Computed values

When Mg6IrPt5 (P2/m, no. 10) is calculated with r²SCAN, the energy above hull is 17 meV/atom, the cohesive energy is 4.63 eV/atom, the states at Fermi level is 0.23 per eV per atom, the unenhanced Sommerfeld coefficient is 6.6 mJ/(mol K²), the density is 11.9 g/cm³ and the formation energy with spin-orbit coupling is -0.773 eV/atom.
We ran PBEsol+DMFT on a slab model of the (0001) surface of Ti6Al2O (≈9-Å-thick layer, indices in the ordered crystal's lattice basis) and found that its electronic heat capacity coefficient γ is 58.338 mJ/(mol K²).
When CuPtSe4 (C2/m, no. 12) is calculated with r²SCAN+rVV10, the energy above hull is 63 meV/atom, the cohesive energy is 3.74 eV/atom, the states at Fermi level is 0.42 per eV per atom, the unenhanced Sommerfeld coefficient is 5.94 mJ/(mol K²), the density is 8.24 g/cm³ and the formation energy with spin-orbit coupling is -0.228 eV/atom.
We ran r²SCAN on Hf2Mn3Si4 (P2_1/c, no. 14) and found that its energy above hull is 11 meV/atom, its cohesive energy is 5.15 eV/atom, its states at Fermi level is 0.47 per eV per atom, its unenhanced Sommerfeld coefficient is 9.90 mJ/(mol K²), its density is 8.10 g/cm³ and its formation energy with spin-orbit coupling is -0.583 eV/atom.
When Y3Rh8Pd (R3m, no. 160) is calculated with r²SCAN, the energy above hull is 59 meV/atom, the cohesive energy is 5.57 eV/atom, the states at Fermi level is 0.89 per eV per atom, the unenhanced Sommerfeld coefficient is 25.2 mJ/(mol K²) and the density is 9.71 g/cm³.
When La4MgRu (F-43m, no. 216) is calculated with r²SCAN, the energy above hull is 0.0 meV/atom, the cohesive energy is 4.19 eV/atom, the states at Fermi level is 0.93 per eV per atom, the unenhanced Sommerfeld coefficient is 13.08 mJ/(mol K²) and the density is 6.16 g/cm³.
When a-Ag5Si23Sb21Te51 (at.%) is calculated with r²SCAN+rVV10 (remark: a learned potential made the glass), the vibrational entropy at 300 K is 5.26 k_B per atom and the zero-point energy is 26.2 meV/atom.
When Y8Sn3Te4S (R-3m) is calculated with r²SCAN+rVV10, the energy above hull is 32 meV/atom, the cohesive energy is 5.09 eV/atom, the states at Fermi level is 0.27 per eV per atom, the unenhanced Sommerfeld coefficient is 10.1 mJ/(mol K²), the density is 5.84 g/cm³ and the formation energy with spin-orbit coupling is -1.446 eV/atom.
When Rb2Au2PuSe4 (C2/m, no. 12) is calculated with r²SCAN+rVV10, the energy above hull is 50 meV/atom, the cohesive energy is 3.71 eV/atom, the states at Fermi level is 0.31 per eV per atom, the unenhanced Sommerfeld coefficient is 6.57 mJ/(mol K²), the density is 7.64 g/cm³ and the formation energy with spin-orbit coupling is -1.065 eV/atom.
When VPtSi (P6_3/mmc, no. 194) is calculated with r²SCAN, the energy above hull is 92 meV/atom, the cohesive energy is 5.70 eV/atom, the states at Fermi level is 0.49 per eV per atom, the unenhanced Sommerfeld coefficient is 3.45 mJ/(mol K²), the density is 10.77 g/cm³ and the formation energy with spin-orbit coupling is -0.687 eV/atom.
We ran r²SCAN on Bi3Cu2Sb3O14 (R-3m) and found that its energy above hull is 55 meV/atom, its cohesive energy is 4.15 eV/atom, its states at Fermi level is 0.09 per eV per atom, its unenhanced Sommerfeld coefficient is 4.8 mJ/(mol K²), its density is 7.99 g/cm³ and its formation energy with spin-orbit coupling is -1.248 eV/atom.
We ran PBEsol+DMFT on B2 CoAl (Pm-3m) and found that its electronic heat capacity coefficient γ is 2.090 mJ/(mol K²).
When Y4PSb3 (Cmmm) is calculated with PET-OMAD-S (machine-learned potential), the lowest optical phonon at the zone centre (negative if imaginary) is 64.78 cm⁻¹, the mean linear thermal expansion coefficient at 300 K is 12.95 10⁻⁶/K, the mean Grüneisen parameter at 300 K is 1.797, the heat capacity at constant pressure at 300 K is 195.28 J/(mol K) and the entropy at 298.15 K is 296.00 J/(mol K).
When HoCo3B2 (P6/mmm, no. 191) is calculated with PBEsol+DMFT, the electronic heat capacity coefficient γ is 8.808 mJ/(mol K²).
We ran r²SCAN on V2Cr8Fe (C2/m) and found that its energy above hull is 97 meV/atom, its cohesive energy is 3.74 eV/atom, its states at Fermi level is 0.47 per eV per atom, its unenhanced Sommerfeld coefficient is 12.2 mJ/(mol K²) and its density is 6.75 g/cm³.
When Y8Bi3AsTe4 (R-3m) is calculated with r²SCAN+rVV10, the energy above hull is 23 meV/atom, the cohesive energy is 4.92 eV/atom, the states at Fermi level is 0.43 per eV per atom, the unenhanced Sommerfeld coefficient is 16.2 mJ/(mol K²), the density is 6.83 g/cm³ and the formation energy with spin-orbit coupling is -1.441 eV/atom.